Sn3CdCs2Se8 [P212121, #19], Cd-on-Cs antisite defect, site 4a at 0.24 0.18 0.16, in the growth that favours it most by r2SCAN+rVV10 with HSE06 band edges => formation energy with Fermi level at valence band top (charge +1) 0.32 eV, formation energy with Fermi level at valence band top (charge -1) 3.72 eV
Zr3SiO8 [I-42m, #121], Er substituting for Zr, site 2a at 0 0 0, in the growth that favours it most by r2SCAN with HSE06 band edges => formation energy with Fermi level at valence band top (charge +1) 1.18 eV, formation energy with Fermi level at valence band top (charge 0) 1.73 eV, formation energy with Fermi level at valence band top (charge -1) 2.46 eV
GaAlN2 [I-42d], interstitial Al, in the growth that favours it most by r2SCAN with HSE06 band edges (remark: further charges may be stable) => formation energy with Fermi level at valence band top (charge +3) -0.85 eV
SnAg2Te2Se [Cmc21, #36], Te monovacancy, in the growth that favours it most by r2SCAN+rVV10 with HSE06 band edges (remark: further charges may be stable) => formation energy with Fermi level at valence band top (charge 0) 0.97 eV
In2Cu2Se3S [C2, #5], S monovacancy, in the growth that favours it most by r2SCAN with HSE06 band edges (remark: further charges may be stable) => formation energy with Fermi level at valence band top (charge 0) 1.22 eV
GaPSeS3 [P1, #1], S monovacancy, site 1a at 0.36 0.86 0.26, in the growth that favours it most by r2SCAN with HSE06 band edges (remark: further charges may be stable) => formation energy with Fermi level at valence band top (charge +2) 0.14 eV, formation energy with Fermi level at valence band top (charge +1) 0.77 eV, formation energy with Fermi level at valence band top (charge 0) 1.34 eV, formation energy with Fermi level at valence band top (charge -1) 3.54 eV, formation energy with Fermi level at valence band top (charge -2) 6.04 eV
Zn3HgSe4 [Pmn21, #31], Se-on-Hg antisite defect, in the growth that favours it most by r2SCAN+rVV10 with HSE06 band edges (remark: further charges may be stable) => formation energy with Fermi level at valence band top (charge +2) 1.18 eV, formation energy with Fermi level at valence band top (charge +1) 1.11 eV, formation energy with Fermi level at valence band top (charge 0) 1.41 eV, formation energy with Fermi level at valence band top (charge -1) 2.94 eV, formation energy with Fermi level at valence band top (charge -2) 4.29 eV
Cd2BeO3 [Cmc21], interstitial Cd, in the growth that favours it most by r2SCAN with HSE06 band edges (remark: further charges may be stable) => formation energy with Fermi level at valence band top (charge 0) 3.44 eV
Bi2PdRuHf2 [I-42d, #122], Pd monovacancy, in the growth that favours it most by r2SCAN with HSE06 band edges => formation energy with Fermi level at valence band top (charge 0) 1.26 eV
NASICON-type NaHf2As3O12, Hf-on-Na antisite defect, in the growth that favours it most by r2SCAN with HSE06 band edges => formation energy with Fermi level at valence band top (charge +3) -4.26 eV, formation energy with Fermi level at valence band top (charge +2) -1.24 eV, formation energy with Fermi level at valence band top (charge 0) 5.33 eV, formation energy with Fermi level at valence band top (charge -1) 8.50 eV
Ag4Rb2S3 [C2/m, #12], Sr substituting for Ag, site 4i at 0.48 0 0.87, in the growth that favours it most by r2SCAN with HSE06 band edges => formation energy with Fermi level at valence band top (charge +1) 0.96 eV, formation energy with Fermi level at valence band top (charge 0) 1.88 eV, formation energy with Fermi level at valence band top (charge -1) 3.08 eV
TiZr3Sr4O12 [P-1, #2], Ti monovacancy, in the growth that favours it most by r2SCAN with HSE06 band edges => formation energy with Fermi level at valence band top (charge -4) 12.39 eV
Zn2MgSe3 [Cc, #9], native Se interstitial, in the growth that favours it most by r2SCAN with HSE06 band edges (remark: further charges may be stable) => formation energy with Fermi level at valence band top (charge +2) 1.74 eV, formation energy with Fermi level at valence band top (charge +1) 1.60 eV, formation energy with Fermi level at valence band top (charge 0) 1.97 eV, formation energy with Fermi level at valence band top (charge -2) 7.52 eV
tilasite (CaMgAsO4F), Mg monovacancy, in the growth that favours it most by r2SCAN with HSE06 band edges => formation energy with Fermi level at valence band top (charge +1) 3.95 eV, formation energy with Fermi level at valence band top (charge 0) 5.64 eV, formation energy with Fermi level at valence band top (charge -1) 6.42 eV, formation energy with Fermi level at valence band top (charge -2) 8.68 eV
In4CdAs4Se [R3m, #160], Cr substituting for In, site 3a at 0 0 0.4, in the growth that favours it most by r2SCAN+rVV10 with HSE06 band edges => formation energy with Fermi level at valence band top (charge +1) 1.18 eV, formation energy with Fermi level at valence band top (charge 0) 1.41 eV, formation energy with Fermi level at valence band top (charge -1) 2.27 eV
tetragonal barium titanium oxide [P4mm, #99], Zr substituting for Ba, in the growth that favours it most by r2SCAN with HSE06 band edges (remark: further charges may be stable; By its imaginary polar vibration the perfect crystal would distort at 0 K, and these numbers are for the undistorted form) => formation energy with Fermi level at valence band top (charge +2) -5.04 eV, formation energy with Fermi level at valence band top (charge +1) -1.74 eV, formation energy with Fermi level at valence band top (charge 0) 1.57 eV